Simulation summary

formula & symmetry & functional & interband ε2 (0.5 eV) & interband ε2 (0.75 eV) & interband ε2 (1 eV) & interband ε2 (1.25 eV) & interband ε2 (1.5 eV) & interband ε2 (2 eV) \\
\hline
Ba2CdAl7 & P-4m2 & r2SCAN meta-GGA & 45 & 41 & 27 & 19 & 21 & 33 \\